formula  symmetry  system  method  minimum optical phonon frequency ω$_{min}$ at the Γ point (imaginary modes negative) [1/cm]
zinc-blende AlAs  -  +1.5% axial strain in the [001] direction  PBE  344.1
CdHg$_{2}$STe$_{2}$  P3m1, #156  -  Stillinger-Weber (force field)  35.33